Simulation summary

Q: What does MS-PBEl give for TaIrNi$_4$ (space group F$\bar{4}$3m)?
A: The unit-cell volume is 284.2 Å³ and the number of formula units Z is 4.